| Compound | Space group | System | Theory | Remark | Result |
|---|---|---|---|---|---|
| Sc$_{12}$ZnIn$_3$ | P4/mmm, tetragonal | - | DFT (r2SCAN) | - | ΔE$_{hull}$ 44 meV per atom; energy of cohesion 3.86 eV atom⁻¹; D(E$_F$) 0.72 per eV per atom; γ$_{band}$ 27.4 mJ/(mol K²); crystallographic density D$_x$ 4.34 g/cm3 |
| SnGe$_6$Te$_8$ | R-3, rhombohedral | - | r2SCAN+rVV10 | - | ΔE$_{hull}$ 87 meV per atom; energy of cohesion 3.20 eV atom⁻¹; D(E$_F$) 0.08 per eV per atom; γ$_{band}$ 2.7 mJ/(mol K²); crystallographic density D$_x$ 5.64 g/cm3; ΔE$_f$ with SOC -0.007 eV atom⁻¹ |
| amorphous Zn50Si30W20 oxide | - | - | r2SCAN+rVV10 | a learned potential made the glass | vibrational entropy (300 K) 2.43 k_B per atom; zero-point vibrational energy (ZPVE) 78.5 meV per atom |
| Mg$_3$In$_5$Ga$_3$ | P-62m, hexagonal | - | DFT (r2SCAN) | - | ΔE$_{hull}$ 112 meV per atom; energy of cohesion 2.34 eV atom⁻¹; D(E$_F$) 0.39 per eV per atom; γ$_{band}$ 10.0 mJ/(mol K²); crystallographic density D$_x$ 5.61 g/cm3 |
| Ca5Al6O14 | Cmc21 | - | DFT (r2SCAN) | - | constant-volume heat capacity at 50 K 48 J/(mol K); constant-volume heat capacity at 100 K 160 J/(mol K); constant-volume heat capacity at 200 K 338 J/(mol K); constant-volume heat capacity at 298 K 440 J/(mol K); constant-volume heat capacity at 600 K 562 J/(mol K); constant-volume heat capacity at 1000 K 600 J/(mol K) |
| ZrRhP | Pnma | - | DFT (r2SCAN) | - | equilibrium volume at 300 K 15.42 Å³/atom; crystal density (300 K) 8.08 g/cm3; static bulk modulus 209 GPa; bulk modulus B at 0 K 205 GPa; bulk modulus B at 300 K 201 GPa; isobaric heat capacity at 300 K 69.0 J/(mol K) |
| CeNpN$_3$ | Pnma, orthorhombic | - | DFT (r2SCAN) | - | ΔE$_{hull}$ 7 meV per atom; energy of cohesion 6.08 eV atom⁻¹; D(E$_F$) 0.46 per eV per atom; γ$_{band}$ 5.40 mJ/(mol K²); crystallographic density D$_x$ 9.56 g/cm3; ΔE$_f$ with SOC -1.586 eV atom⁻¹ |
| CaMg$_2$Sb$_2$ | P-3m1, trigonal | at a pressure of 2 GPa | DFT (PBEsol) | - | frequency of the lowest Γ-point optical mode (negative values denote imaginary frequencies) 81.89 1/cm; direction-averaged CLTE at 300 K 11.79 ppm/°C; linear thermal expansion coefficient perpendicular to the c axis at 300 K 10.12 ppm/°C; CTE ∥ c at 300 K 15.13 ppm/°C; macroscopic Grüneisen parameter at 300 K 1.220; isobaric heat capacity at 300 K 119.00 J/(mol K) |
| AgAuZn$_6$ | R-3, rhombohedral | - | DFT (r2SCAN) | - | ΔE$_{hull}$ 35 meV per atom; energy of cohesion 1.97 eV atom⁻¹; D(E$_F$) 0.23 per eV per atom; γ$_{band}$ 4.24 mJ/(mol K²); crystallographic density D$_x$ 9.57 g/cm3; ΔE$_f$ with SOC -0.079 eV atom⁻¹ |
| HfZr$_{12}$Zn$_3$ | P4/mmm, tetragonal | - | DFT (r2SCAN) | - | ΔE$_{hull}$ 53 meV per atom; energy of cohesion 5.02 eV atom⁻¹; D(E$_F$) 0.90 per eV per atom; γ$_{band}$ 33.8 mJ/(mol K²); crystallographic density D$_x$ 7.19 g/cm3; ΔE$_f$ with SOC -0.075 eV atom⁻¹ |
| CoTh$_2$Br$_2$ | C2/m, monoclinic | - | r2SCAN+rVV10 | - | ΔE$_{hull}$ 0.0 meV per atom; energy of cohesion 5.26 eV atom⁻¹; D(E$_F$) 0.48 per eV per atom; γ$_{band}$ 5.70 mJ/(mol K²); crystallographic density D$_x$ 7.95 g/cm3; ΔE$_f$ with SOC -1.127 eV atom⁻¹ |
| Co$_8$Ge | I4/mmm, tetragonal | - | DFT (r2SCAN) | - | ΔE$_{hull}$ 48 meV per atom; energy of cohesion 4.61 eV atom⁻¹; D(E$_F$) 0.63 per eV per atom; γ$_{band}$ 13.32 mJ/(mol K²); crystallographic density D$_x$ 9.00 g/cm3 |